Computed values

monoclinic RbPuO5As (C2/c, no. 15); r²SCAN+U; volume per atom 16.9 Å³ per atom
monoclinic V5Se2S6 (C2/m, no. 12); DFT-r2SCAN; K0 71 GPa
monolayer InSe stacked on monolayer GeBi2Te4; r²SCAN+rVV10 with HSE06 band edges (remark: this method failed a lab check: barrier for holes); VBO (GeBi2Te4 relative to InSe) 1.090 eV
monoclinic GaNiLa (C2/m, no. 12); DFT-r2SCAN; partial DOS of La 5d states at EF per eV and La atom 0.62; partial DOS of La 4f states at EF per eV and La atom 0.064; partial DOS of Ni 3d states at EF per eV and Ni atom 0.35; partial DOS of Ga 4s states at EF per eV and Ga atom 0.029; partial DOS of Ga 4p states at EF per eV and Ga atom 0.26
hexagonal potassium lithium sulphate, P at the O position (2-fold site), 1 out of 24; DFT-HSE06; computed largest eigenvalue gap in the neighborhood of the Fermi level 3.335 eV; computed electronic gap between occupied and empty levels 1.252 eV; total spin magnetic moment of the cell 1 μB; maximum local spin moment 0.364 μB
tetragonal B5N4P (I-4, no. 82), +1.6% uniaxial deformation along [001]; DFT-PBEsol; lowest zone-centre optic mode frequency (negative when imaginary) 494.1 cm^-1; orientation-averaged phonon thermal conductivity at room temperature 193.2 W/(m K); κph(300 K) perpendicular to the c axis 191.1 W/(m K); lattice thermal conductivity κL along c at room temperature 197.5 W/(m K); average lattice thermal conductivity of the isotopically pure crystal at room temperature 222.5 W/(m K)
Lu2InGaN4 (Amm2); r²SCAN+D3(BJ)-ATM; volume per atom 14.9 Å³ per atom
monoclinic InZnBa3 (P2_1/c, no. 14); DFT-r2SCAN; volume per atom 44.5 Å³ per atom